Computed values

| compound | symmetry | functional | cohesive energy by AFQMC [eV per atom] | share of the cohesive energy that comes from correlation [%] |
|---|---|---|---|---|
| SrAgP | P63/mmc | AFQMC on cohesion (with the RPA's size correction) | 3.46 | 49.6 |
| ordered Rb0.5Li0.5Cl | #63 | AFQMC on cohesion (with the RPA's size correction) | 3.47 | 24.4 |
| CaAl2Si2-type BaMg2As2 | P-3m1 | AFQMC on cohesion (with the RPA's size correction) | 3.322 | 40 |
| LiBe2AlO4 | #166 | AFQMC on cohesion (with the RPA's size correction) | 5.92 | 27 |